Simulation summary

Within PET-OMat-S (machine-learned potential), VCd3 (I4/mmm) (remark: doubtful: it relaxed to a cell whose proportions differ from the given one's by over 8%) is found to have a unit cell volume (Z = 2) of 162.2 Å³.